According to r²SCAN+rVV10 with independent particles and HSE06's gap, at long wavelengths, ZnLu₂S₄ (P-3m1, trigonal) (gap: HSE06, wavelength: 589, thickness: 500) has a static refractive index in the independent-particle approximation of 2.41 and an IPA birefringence Δn(0) in the static limit of 0.002.